{"compound": "K₄InBr₅", "space_group": "I4/m, No. 87", "method": "r²SCAN", "volume of the conventional unit cell [Å³]": 723.7, "number of formula units Z": 2}
{"compound": "Sr2ZnO3", "space_group": "Immm", "method": "r2SCAN+rVV10", "volume of the conventional unit cell [Å³]": 176.8, "number of formula units Z": 2, "volume per atom [Å³]": 14.74}